Calculations on BaSnNb2O8 (space group C2/m) with r2SCAN shifted to the HSE06 gap yield a refractive index at long wavelengths of 1.82, an electronic permittivity of 3.32, a refractive index at 589 nm of 1.85, a birefringence at long wavelengths of 0.078, a birefringence at 589 nm of 0.083 and a Abbe number of 41. Calculations on perovskite NdMnO₃ with r2SCAN+U shifted to the HSE06 gap yield a refractive index at long wavelengths of 2.31, an electronic permittivity of 5.35, a refractive index at 589 nm of 2.52, a birefringence at long wavelengths of 0.125, a birefringence at 589 nm of 0.240 and an onset of direct absorption at 1 per μm of 2.49 eV. Calculations on orthorhombic Rb₂Cd₅As₄ (space group Cmcm, orthorhombic) with r2SCAN+rVV10 shifted to the HSE06 gap yield a refractive index at long wavelengths of 3.63, an electronic permittivity of 13.2, a refractive index at 589 nm of 3.87, a birefringence at long wavelengths of 0.035, a birefringence at 589 nm of 0.269 and an onset of direct absorption at 1 per μm of 0.51 eV. With r2SCAN+rVV10 shifted to the HSE06 gap, we obtain for PmInSnBr6 (space group P-31c) a refractive index at long wavelengths of 2.10, an electronic permittivity of 4.42, a refractive index at 589 nm of 2.23, a birefringence at long wavelengths of 0.052, a birefringence at 589 nm of 0.063 and a Abbe number of 12.